DFT results

At the r²SCAN+rVV10 shifted to the HSE06 gap level, Rb2ScPuSe4 (space group P2/m, No. 10) shows a n(0) of 2.36, a high-frequency dielectric constant of 5.59, a refractive index at 589 nm of 2.66, a birefringence in the long-wavelength limit of 0.237, a double refraction for 589 nm light of 0.542 and a photon energy at which the direct absorption coefficient reaches 1 μm⁻¹ of 1.97 eV.